* MnGa in R$\bar{3}$m, #166, calculated at 600 K: r2SCAN (remark: metallic, and in good metals electrons carry most of the heat; the lattice part leaves out scattering by electrons, so may be too high) intragranular κ$_{lat}$ along the a axis (grain size 100 nm) 0.90 W m⁻¹ K⁻¹, κ$_L$ along b in a single 100 nm grain 0.90 W m⁻¹ K⁻¹, c-axis lattice thermal conductivity of a single 100 nm grain 0.93 W m⁻¹ K⁻¹
* potassium beryllium phosphate in Pna2$_1$, #33, calculated at 300 K: r2SCAN intragranular κ$_{lat}$ along the a axis (grain size 100 nm) 0.88 W m⁻¹ K⁻¹
* Zn2InGaO5 in P63/mmc, at 600 K: r2SCAN intragranular κ$_{lat}$ along the a axis (grain size 100 nm) 8.1 W m⁻¹ K⁻¹, κ$_L$ along b in a single 100 nm grain 8.1 W m⁻¹ K⁻¹, c-axis lattice thermal conductivity of a single 100 nm grain 3.1 W m⁻¹ K⁻¹
* monoclinic Cu$_2$SiS$_3$ in Cc, #9, calculated at 300 K: r2SCAN intragranular κ$_{lat}$ along the a axis (grain size 100 nm) 2.1 W m⁻¹ K⁻¹, κ$_L$ along b in a single 100 nm grain 1.9 W m⁻¹ K⁻¹, c-axis lattice thermal conductivity of a single 100 nm grain 2.1 W m⁻¹ K⁻¹
* Ca$_6$Se$_5$S in C2/m, #12, calculated at 300 K: r2SCAN+rVV10 intragranular κ$_{lat}$ along the a axis (grain size 100 nm) 5.9 W m⁻¹ K⁻¹, κ$_L$ along b in a single 100 nm grain 5.3 W m⁻¹ K⁻¹, c-axis lattice thermal conductivity of a single 100 nm grain 5.9 W m⁻¹ K⁻¹
* Ca$_3$CuRhO$_6$ in C2/c, #15, calculated at 300 K: r2SCAN intragranular κ$_{lat}$ along the a axis (grain size 100 nm) 3.2 W m⁻¹ K⁻¹, κ$_L$ along b in a single 100 nm grain 2.1 W m⁻¹ K⁻¹, c-axis lattice thermal conductivity of a single 100 nm grain 3.7 W m⁻¹ K⁻¹
* sarcopside-type Co3(PO4)2 in P21/c, at 600 K: r2SCAN+U intragranular κ$_{lat}$ along the a axis (grain size 100 nm) 1.9 W m⁻¹ K⁻¹, κ$_L$ along b in a single 100 nm grain 2.4 W m⁻¹ K⁻¹, c-axis lattice thermal conductivity of a single 100 nm grain 1.9 W m⁻¹ K⁻¹
* LaCrO₅H in #14, at a temperature of 300 K: r2SCAN intragranular κ$_{lat}$ along the a axis (grain size 100 nm) 1.5 W m⁻¹ K⁻¹, c-axis lattice thermal conductivity of a single 100 nm grain 1.5 W m⁻¹ K⁻¹